Computed values

Task: estimate the r2SCAN with HSE06 band edges result for YB2 on ZnO(0001) (remark: this method failed its lab check).
Answer: n-type Schottky barrier height -0.91 eV and p-type Schottky barrier height 3.41 eV

Task: estimate the r2SCAN+rVV10 with HSE06 band edges result for Au (111) (Fm-3m) on NdAlO3 (11-20) (R-3c) (remark: this method failed a lab check: a barrier's change between two metals on one substrate; 4f levels left out).
Answer: n-type Schottky barrier height 2.32 eV and p-type Schottky barrier height 3.36 eV

Task: estimate the r2SCAN+rVV10 with HSE06 band edges result for NbAs2 (20-1) (C2/m) on SmSF (001) (P4/nmm) (remark: this method failed a lab check: a barrier's change between two metals on one substrate; 4f levels left out).
Answer: n-type Schottky barrier height 0.0129 eV and p-type Schottky barrier height 2.03 eV

Task: estimate the r2SCAN+rVV10 with HSE06 band edges result for monolayer PtS2 on Ag(111) (remark: this method failed a lab check: a barrier's change between two contacts, against spectra).
Answer: n-type Schottky barrier height 0.794 eV and p-type Schottky barrier height 1.86 eV

Task: estimate the r2SCAN+rVV10 with HSE06 band edges result for P6/mmm LaGa2(10-12) on Fd-3m Ge(100) (remark: this method failed a lab check: a barrier's change between two metals on one substrate).
Answer: n-type Schottky barrier height 0.47 eV and p-type Schottky barrier height 0.20 eV

Task: estimate the r2SCAN+rVV10 with HSE06 band edges result for Ta(110) on HfO2(210) (polar orthorhombic hafnia structure).
Answer: n-type Schottky barrier height 1.92 eV

Q: What does r2SCAN+rVV10 with HSE06 band edges give for the LaScO3 (001) (orthorhombic perovskite type)–Sn (100) interface?
A: The n-type Schottky barrier height is 2.34 eV.

Task: estimate the r2SCAN+rVV10 with HSE06 band edges result for 1L-WSe2 supported on Re (10-10) (remark: this method failed a lab check: a barrier's change between two contacts, against spectra).
Answer: n-type Schottky barrier height 0.753 eV and p-type Schottky barrier height 0.996 eV

Task: estimate the r2SCAN with hybrid band edges result for a film of a-Al0.9Si0.1O0.34N0.8 on 4H-SiC (remark: a learned potential made the glass; this method failed a lab check: barrier for electrons).
Answer: conduction band offset (insulator relative to the semiconductor) 0.412 eV

Task: estimate the r2SCAN with HSE06 band edges result for the GaN (000-1)–Ru2B3 interface (remark: this method failed its lab check).
Answer: n-type Schottky barrier height 0.32 eV and p-type Schottky barrier height 2.83 eV

Q: What does r2SCAN+rVV10 with HSE06 band edges give for monolayer Sb2Te3 on Rh(111) (remark: this method failed a lab check: a barrier's change between two contacts, against spectra)?
A: The n-type Schottky barrier height is -0.144 eV and the p-type Schottky barrier height is 0.878 eV.

Q: What does r2SCAN+rVV10 with HSE06 band edges give for Cu(111) on BN(0001) (layered boron nitride structure)?
A: The n-type Schottky barrier height is 3.44 eV.

In the lab, Ag on ZnS shows a Schottky barrier for electrons of 1.65 eV (298 K, vacuum-cleaved surface, photoresponse).
Q: What does r2SCAN+rVV10 with HSE06 band edges give for Ag (111) (Fm-3m) on ZnS (110) (F-43m), fit 3 (remark: this method failed a lab check: a barrier's change between two metals on one substrate)?
A: The n-type Schottky barrier height is 1.51 eV and the p-type Schottky barrier height is 1.89 eV.

Q: What does r2SCAN with HSE06 band edges give for the Si (001)–ScNi2Ga interface (remark: this method failed its lab check)?
A: The n-type Schottky barrier height is 0.25 eV and the p-type Schottky barrier height is 0.87 eV.

Task: estimate the r2SCAN with HSE06 band edges result for La on InP(110) (remark: this method failed a lab check: a barrier's change between two contacts on one III–V crystal; this method failed a lab check: a barrier's change between two nitrides or other such compounds on Si or Ge).
Answer: n-type Schottky barrier height 0.21 eV and p-type Schottky barrier height 1.13 eV

Task: estimate the r2SCAN+rVV10 with HSE06 band edges result for TiRe (110) (Pm-3m) on MnTiO3 (10-14) (R-3) (remark: this method failed a lab check: a barrier's change between two metals on one substrate).
Answer: n-type Schottky barrier height 1.03 eV and p-type Schottky barrier height 2.33 eV